crystal	space group	method	remark	result
Sr2Rh4B	I4/mmm	r2SCAN	-	magnetic moment per formula unit 1.45 μB
orthorhombic NbRuCoAl	Pmmm	HSE06	another spin order may be lower	magnetic moment 1.11 μB per formula unit
Ba3Re2Os4P6	I4/mmm	r2SCAN	-	magnetic moment 0.00 μB/formula unit
hexagonal UPtGa	P-62m	LDA	other calculations of this phase find no net moment	net moment 1.93 μB/formula unit
tetragonal TiNb2Ge	P4_2/mmc	r2SCAN	-	total magnetic moment 0.75 μB/formula unit
GaAsO4	Pnma	r2SCAN+rVV10	-	magnetic moment 0.00 μB/formula unit
hexagonal Pb3SnSiSe7	P6_3	r2SCAN	-	net moment per formula unit 0.00 μB
hexagonal FeIrAs	P-62m	LDA	another spin order may be lower	net magnetic moment 2.17 μB per formula unit
Mn3Ni	Pm-3m	r2SCAN	not the ground state	total magnetic moment 8.69 μB/formula unit
hexagonal Cr2GaC	P6_3/mmc	r2SCAN	-	magnetic moment 0.00 μB/formula unit
trigonal Hf2FeCu3Al2	P3m1	r2SCAN	-	magnetic moment 0.00 μB per formula unit
monoclinic Ag2Zn2O3(O2)	C2	r2SCAN+rVV10	-	total spin moment 0.00 μB/formula unit
tetragonal Cd2OS	I-42d	r2SCAN+rVV10	-	magnetic moment 0.00 μB per formula unit
Li7CuCo8C32O32	P-43m	r2SCAN	-	magnetic moment 0.00 μB per formula unit
rhombohedral CaBiCoSc2I4	R3m	r2SCAN+rVV10	-	total magnetic moment 0.00 μB/formula unit
Cs3Au3SbP	R3m	r2SCAN	-	total spin moment per formula unit 0.00 μB
orthorhombic Mn2BiSb3	Fmm2	HSE06	another spin order may be lower	magnetic moment 7.48 μB/formula unit
cubic NbMo	Fd-3m	r2SCAN	-	total spin moment 0.00 μB/formula unit
triclinic MnGaSb2O6	P-1	r2SCAN+rVV10	-	magnetic moment 0.00 μB/formula unit
In2Te3	R-3m	HSE06+D3	-	total spin moment 0.00 μB/formula unit
rhombohedral Sr4SnO6	R-3c	r2SCAN+rVV10	-	net magnetic moment 0.00 μB per formula unit
trigonal IrCo4Ag3	P3m1	PBEsol	another spin order may be lower	net magnetisation per formula unit 6.92 Bohr magnetons
monoclinic MgGaAlSnAs4	Pc	r2SCAN+rVV10	-	magnetic moment 0.00 μB per formula unit
tetragonal KSr2Nb3Ru8Sn5	P4/mmm	r2SCAN+rVV10	-	magnetic moment 0.00 μB per formula unit
orthorhombic CuPdO2	Pmmm	r2SCAN	-	magnetic moment 0.00 μB per formula unit
Zn2SnO3(CO3)	P-1	r2SCAN+rVV10	-	net magnetic moment 0.00 μB per formula unit
trigonal NaAgIrCl6	P-31c	r2SCAN	-	total spin moment 1.00 μB/formula unit
GeO2	C2/m	HSE06	-	magnetic moment 0.00 μB/formula unit
BaFe2H6	P6/mmm	HSE06	other calculations of this phase find no net moment	magnetic moment per formula unit 5.50 μB
hexagonal TlBiF6	P-6	r2SCAN	-	magnetic moment 0.00 μB per formula unit
trigonal PbMnTeI2	P3m1	r2SCAN+rVV10	-	net magnetisation per formula unit 0.00 Bohr magnetons
orthorhombic Zn4GaAlAs2Se4	C222	r2SCAN	-	total magnetic moment 0.00 μB per formula unit